DFT results

At the r2SCAN+U level, V3Tl4F10 [I4/mmm, #139] shows a net spin moment of 0.00 μ_B/atom. At the r2SCAN+U level, VCr2Li3O6 [C2/m, #12] (remark: the magnetic order is undecided) shows a net spin moment of 0.33 μ_B/atom.